Computed values

non-crystalline Zr₁₆.₆₇Si₁₆.₆₇O₆₆.₆₇, niobium-on-zirconium substitution | HSE06 (remark: this method missed its lab check; a learned potential made the glass; only 2 of 6 sites gave a value) | spread (1σ) across sites of the vertical defect level above E_v for charge 0 to -1: 0.23 eV